DFT results

amorphous Zr78P22 by r2SCAN (remark: a learned potential made the glass; this method failed its lab check) => total thermal conductivity at 300 K 4.44 W/(m K), electronic thermal conductivity at 300 K 3.90 W/(m K), vibrational thermal conductivity at 300 K 0.54 W/(m K)
Ba6PtAu2 in P21/c by r2SCAN => states at the Fermi level per eV per atom of its element (Ba 5d) 0.81, states at the Fermi level per eV per atom of its element (Pt 5d) 0.058, states at the Fermi level per eV per atom of its element (Au 5d) 0.028
orthorhombic Sr3BaO4 in Cmmm, #65, H_i center, in the growth that favours it most by r2SCAN with HSE06 band edges => formation energy with Fermi level at valence band top (charge +1) -1.34 eV, formation energy with Fermi level at valence band top (charge -1) 4.82 eV
hexagonal Zn6La2Ba in P6/mmm, #191 by r2SCAN => colour CIELAB (L*) 83, colour CIELAB (a*) -5, colour CIELAB (b*) 15, colour CIELAB (C*) 16
CaZrO3(010) covered by TiAl(110) by r2SCAN+rVV10 (remark: this method failed a lab check: work of separation) => work of separation 1.87 J/m²
monoclinic Cd2TlNaCl6 in C2/c, #15 by r2SCAN+rVV10 => volume 28.6 Å³ per atom
hexagonal CaNaCO3F in P-6m2, #187 by G0W0+BSE => binding energy of the lowest direct exciton 1.915 eV, refractive index at 589 nm with excitons 1.566
LuMnAl in Imma by r2SCAN => net moment 0.00 μB per atom
hexagonal AuCuZr in P-6m2, #187 by r2SCAN => elastic constant (C11) 238 GPa, elastic constant (C12) 142 GPa, elastic constant (C13) 101 GPa, elastic constant (C33) 160 GPa, elastic constant (C44) 44.4 GPa
triclinic V2Sc2O7(100) slab in P-1, #2, O termination above O and Sc, from the bulk band edges by r2SCAN+U => surface ionization energy 4.37 eV
Ba2AlGe in P21/m by r2SCAN => mean Bader charge (Ba) 1.12 e, mean Bader charge (Al) -0.20 e, mean Bader charge (Ge) -2.04 e
Sr3La(CN2)2F5 in Cm by r2SCAN => elastic constant (C46) 0.5 GPa
monoclinic SnPt2Pd2 in C2/m, #12 by r2SCAN (remark: metallic, and in good metals electrons carry most of the heat) => bulk over shear modulus 5.38, longitudinal sound speed 4.08 km/s, transverse sound speed 1.57 km/s, mean sound speed 1.78 km/s, Debye temperature 211 K, minimum lattice thermal conductivity 0.63 W/(m K)
Ti2VTe4 in P-1, +2.4% biaxial strain in the (001) plane by r2SCAN (remark: doubtful) => energy relative to the unstrained cell 8.029 meV/atom, mean in-plane stress, positive in tension 2.097 GPa
triclinic Hf2ON2 in P1, #1 by HSE06 => theoretical band gap 3.21 eV
Ag5BiSe4 in Immm by r2SCAN => nearest neighbours (Ag–Se) 2.68 Å, nearest neighbours (Bi–Se) 2.96 Å
orthorhombic CsCoCl3·2H2O in Pcca, #54 by r2SCAN+U => shear modulus 9.6 GPa, Young's modulus 24.9 GPa, Poisson ratio 0.30, density 3.04 g/cm³, hydrostatic bulk modulus 19.6 GPa, universal anisotropy index 1.2
tetragonal Co2Ru4NbTa in P4/mmm, #123, Nb_Ta^0 center, 32-atom cell, from the pure elements by HSE06 (remark: doubtful: it includes the strain energy of another functional's geometry) => defect formation energy 0.26 eV
tetragonal Zn2Au3Mg in P4/mmm, #123 by r2SCAN => permittivity at 633 nm (ε1) -16, permittivity at 633 nm (ε2) 22
ErOF in R-3m by HSE06 (remark: 4f levels left out) => theoretical least direct gap 6.87 eV, theoretical band gap with spin-orbit coupling 6.84 eV
orthorhombic RuCeS3 in Pnma, #62 by r2SCAN => hole mass (along b) 1.2 m_e, hole mass (along a) 2.0 m_e, hole mass (along c) 2.6 m_e
rhombohedral ZrSc8N6(2-1-13) slab in R-3, #148 by r2SCAN => surface energy 1.68 J/m²
tetragonal ZnHgSe2 in I-42d, #122, Se_i center, in the growth that favours it most by r2SCAN+rVV10 with HSE06 band edges => formation energy with Fermi level in mid gap 1.80 eV
monoclinic ZrSrSbPO8 in Cm, #8 by PBEsol (remark: doubtful) => hole mass (harmonic mean over directions) 4.013 m_e